When substitutional potassium on the cesium site (KCs) (14-fold site) in Cs3PtH5 (P4/mbm, No. 127) (1 in 12) is calculated with DFT-HSE06, the theoretical maximum gap around the Fermi energy is 3.175 eV and the theoretical highest occupied to lowest unoccupied eigenvalue gap is 3.175 eV.

When LiSb3O8 (P2_1/c, No. 14) is calculated with HISS, the theoretical maximum gap around the Fermi energy is 4.073 eV and the theoretical highest occupied to lowest unoccupied eigenvalue gap is 4.073 eV.

We ran PBEsol+D3(BJ) on substitutional thallium on the cadmium site (TlCd) in BeCd3Se4 (P-43m, No. 215) (1 in 12) (remark: doubtful: the moment doesn't fit the electron count, so bands are partly filled on this k-mesh) and found that its theoretical maximum gap around the Fermi energy is 0.520 eV and its theoretical highest occupied to lowest unoccupied eigenvalue gap is 0.000 eV.

We ran DFT-HSE06 on a neutral vacant oxygen site (VO) (site 6 of 8) in ordered Sn6Ge0.5Si0.5O8 (P3m1, No. 156) (30-atom cell) and found that its theoretical maximum gap around the Fermi energy is 1.281 eV and its theoretical highest occupied to lowest unoccupied eigenvalue gap is 1.281 eV.